Calculated properties

| compound | symmetry | system | functional | remark | result |
|---|---|---|---|---|---|
| periclase (magnesium monoxide) | - | N_O-H_i associate | PBE0 | N_O–H_i(+4) may not be converged | E_bind (N_O^{+3} + H_i^{+1} → (N_O–H_i)^{+4}, > 0 is attractive) -0.60 eV |
| zinc blende gallium monoarsenide | F-43m | Sn_Ga-V_As associate | r2SCAN meta-GGA | Sn_Ga–v_As can rearrange into a lower defect; v_As can rearrange into a lower defect | E_bind (Sn_Ga^{+1} + V_As^{+1} → (Sn_Ga–V_As)^{+2}, > 0 is attractive) 0.72 eV; E_bind (Sn_Ga^{+1} + V_As^{-1} → (Sn_Ga–V_As)^{0}, > 0 is attractive) 1.01 eV |
| argutite (germanium(IV) oxide) | - | V_O-V_O associate | PBE0 | - | E_bind (V_O^{0} + V_O^{+2} → (V_O–V_O)^{+2}, > 0 is attractive) 1.92 eV; E_bind (V_O^{0} + V_O^{+1} → (V_O–V_O)^{+1}, > 0 is attractive) 1.71 eV; E_bind (V_O^{0} + V_O^{0} → (V_O–V_O)^{0}, > 0 is attractive) 1.19 eV |
| monoclinic hafnium(IV) oxide | - | Sr_Hf-Ti_Hf associate | r2SCAN meta-GGA | - | E_bind (Sr_Hf^{-2} + Ti_Hf^{0} → (Sr_Hf–Ti_Hf)^{-2}, > 0 is attractive) 0.42 eV; E_bind (Sr_Hf^{-2} + Ti_Hf^{-1} → (Sr_Hf–Ti_Hf)^{-3}, > 0 is attractive) -0.20 eV |
| low quartz (silicon(IV) oxide) | - | S_O-Cu_i associate | PBE0 | - | E_bind (S_O^{0} + Cu_i^{+1} → (S_O–Cu_i)^{+1}, > 0 is attractive) 0.51 eV |
| cuprite red copper oxide | - | N_O-H_i associate | HSE06 hybrid DFT | - | E_bind (N_O^{-1} + H_i^{+1} → (N_O–H_i)^{0}, > 0 is attractive) 1.89 eV |
| zinc blende Si0.5Ge0.5 | - | Ga_Si-Sn_Ge associate, long-range-ordered alloy | HSE06 hybrid DFT | Sn_Ge(0) can rearrange into a lower defect | E_bind (Fermi level at the valence band maximum, > 0 is attractive) -0.09 eV; E_bind (Fermi level in the middle of the gap, > 0 is attractive) -0.09 eV; E_bind (Fermi level at the conduction band minimum, > 0 is attractive) -0.09 eV; E_bind (neutral pair from neutral constituents, > 0 is attractive) -0.09 eV |
| zinc-blende InP | F-43m | S on P's site next to S on P's site | HSE06 hybrid DFT | - | E_bind (S_P^{+1} + S_P^{+1} → (S_P–S_P)^{+2}, > 0 is attractive) -0.28 eV |
| wurtzite aluminium nitride | P6_3mc | Ga_Al-V_N associate | r2SCAN meta-GGA | - | E_bind (Ga_Al^{0} + V_N^{+3} → (Ga_Al–V_N)^{+3}, > 0 is attractive) 0.42 eV; E_bind (Ga_Al^{0} + V_N^{+2} → (Ga_Al–V_N)^{+2}, > 0 is attractive) 0.41 eV; E_bind (Ga_Al^{0} + V_N^{+1} → (Ga_Al–V_N)^{+1}, > 0 is attractive) 0.53 eV; E_bind (Ga_Al^{0} + V_N^{0} → (Ga_Al–V_N)^{0}, > 0 is attractive) 0.72 eV; E_bind (Ga_Al^{0} + V_N^{-1} → (Ga_Al–V_N)^{-1}, > 0 is attractive) 1.04 eV; E_bind (Ga_Al^{0} + V_N^{-2} → (Ga_Al–V_N)^{-2}, > 0 is attractive) 1.16 eV |
| monoclinic zirconium(IV) oxide | P2_1/c | Nb_Zr-Y_Zr associate | r2SCAN meta-GGA | - | E_bind (Nb_Zr^{+1} + Y_Zr^{-1} → (Nb_Zr–Y_Zr)^{0}, > 0 is attractive) 0.28 eV; E_bind (Nb_Zr^{0} + Y_Zr^{-1} → (Nb_Zr–Y_Zr)^{-1}, > 0 is attractive) 0.08 eV; E_bind (Nb_Zr^{-1} + Y_Zr^{-1} → (Nb_Zr–Y_Zr)^{-2}, > 0 is attractive) -0.10 eV |
| β-trisilicon tetranitride | P6_3/m | B_Si-V_N associate | PBE0 | - | E_bind (B_Si^{-1} + V_N^{+3} → (B_Si–V_N)^{+2}, > 0 is attractive) 4.06 eV; E_bind (B_Si^{-1} + V_N^{+1} → (B_Si–V_N)^{0}, > 0 is attractive) 2.86 eV |
| wurtzite gallium mononitride | - | As_N-Li_Ga associate | HSE06 hybrid DFT | As_N–Li_Ga(+4) can rearrange into a lower defect; As_N–Li_Ga(+4) may not be converged; As_N–Li_Ga can rearrange into a lower defect; a lower state of As_N–Li_Ga(+4) may be missing | E_bind (Fermi level at the valence band maximum, > 0 is attractive) 4.20 eV |